First-principles data

orthorhombic perovskite samarium scandate | r²SCAN | specific heat at constant volume at 298 K 0.408 J/g·K
Mg3NiO4 in Cmmm | r2SCAN+U | specific heat at constant volume at 298 K 0.765 J/g·K
wurtz-kesterite ZnLi2GeSe4 | r²SCAN | specific heat at constant volume at 298 K 0.390 J/g·K
Sn2BaO3 in No. 63 | r²SCAN | specific heat at constant volume at 298 K 0.306 J/g·K
CaSr2P2 in No. 36 | r2SCAN+rVV10 | specific heat at constant volume at 298 K 0.423 J/g·K
PdH2S4O14 in No. 14 | r2SCAN+rVV10 | specific heat at constant volume at 298 K 0.670 J/g·K
AgInSeS in Cc | r2SCAN+rVV10 | specific heat at constant volume at 298 K 0.282 J/g·K
inverse weberite MnFeF5·2H2O | r2SCAN+U | specific heat at constant volume at 298 K 0.924 J/g·K
copper(II) oxide (CuO) in No. 87 | r²SCAN | specific heat at constant volume at 298 K 0.504 J/g·K
Ga2Mg2CaN4 in No. 8 | r²SCAN | specific heat at constant volume at 298 K 0.596 J/g·K
Ca4GeP4 in P42/nmc | r²SCAN | specific heat at constant volume at 298 K 0.578 J/g·K
potassium tetrahydroborate (KBH4) in No. 137 | r²SCAN | specific heat at constant volume at 298 K 1.33 J/g·K
Te2O3F2 in No. 2 | r2SCAN+rVV10 | specific heat at constant volume at 298 K 0.410 J/g·K
Cu2InGaTe4 in I-4 | r2SCAN+rVV10 | specific heat at constant volume at 298 K 0.234 J/g·K
KPrSe2O8 in No. 14 | r²SCAN | specific heat at constant volume at 298 K 0.480 J/g·K
GaInZn3O6 in No. 160 | r²SCAN | specific heat at constant volume at 298 K 0.452 J/g·K
rubidium hydrogen selenate (RbHSeO4) in No. 19 | r²SCAN | specific heat at constant volume at 298 K 0.515 J/g·K